DFT results

BaTiSi3O9 (P-6c2) by r²SCAN → energy of cohesion 6.51 eV per atom
Cs2ZnGe3S8 (P21/c, #14) by r²SCAN (remark: it relaxed far from the starting structure) → energy of cohesion 3.58 eV per atom